compound, space group, case, functional, isomer shift δ at the Gd site referred to a source embedded in SmPd3 [mm/s], Gd quadrupole coupling constant [mm/s], EFG tensor eigenvalue V_zz for Gd [×10²¹ V/m²], Gd-site field-gradient asymmetry parameter
Al3CoGd3Ge2, P-62m, Gd-155 Moessbauer spectrometry, r2SCAN, 0.41, -1.52, -3.45, 0.52
CuGdO2, R-3m, Gd-155 Moessbauer spectrometry, r2SCAN, 0.54, 11.00, 25.0, 0.00
Ba2GdTaO6, C2/m, 155Gd Mössbauer spectrum, r2SCAN, 0.45, -0.83, -1.89, 0.94
EuGdLiS3, C2/m, Gd-155 Moessbauer spectrometry, r2SCAN, 0.51, 0.39, 0.88, 0.74
KGd(SO4)2, P-1, 155Gd Mössbauer spectrum, r2SCAN, 0.63, 2.46, 5.59, 0.38